Within DFT (PBEsol), rock-salt sodium fluoride [Fm-3m] is found to have a cell volume (Z = 4) of 99.18 Å³.